According to r²SCAN-L, hexagonal LiSrSi in P6$_{3}$/mmc (remark: doubtful) has a N(E) within ~0.2 eV of E$_{F}$ of 1.229 states/eV per atom.

According to DFT (r2SCAN), monoclinic PtGe$_{2}$S in P2$_{1}$/c has a D$_{calc}$ of 8.04 g/cc, an energy above the convex hull of competing phases of 157 meV/atom, a cohesive energy of 4.45 eV per atom and an electronic DOS g(E$_{F}$) of 0.35 per eV per atom.

At the r²SCAN with HSE06 band edges level, the point defect H$_\text{i}$ in tetragonal CuSrSeF in P4/nmm (growth conditions most conducive to defect formation) shows a defect formation energy of the +1 charge state for E$_{F}$ at the valence band edge of 1.39 eV, a defect formation energy of the 0 charge state for E$_{F}$ at the valence band edge of 2.23 eV and a defect formation energy of the -1 charge state for E$_{F}$ at the valence band edge of 3.70 eV.

According to r²SCAN+DMFT at 600 K with a fixed double counting, orthorhombic Mo$_{5}$Nb in Cmmm has a magnetic-ion PDOS normalized to the total DOS at the poorer DMFT gap edge (0 when the gap is absent or determined by a wide band) of 0.00 %.